{"compound": "Cd3ZnSe3Te", "space_group": "Cm, no. 8", "system": "+1.5% strain along [100], no Poisson relaxation", "method": "DFT-PBEsol", "lowest optical phonon at the zone centre (negative if imaginary) [cm⁻¹]": 30.46}
{"compound": "Pb4N2Se", "space_group": "Cmcm, no. 63", "method": "PET-OMat-S (machine-learned potential)", "lowest optical phonon at the zone centre (negative if imaginary) [cm⁻¹]": -84.52}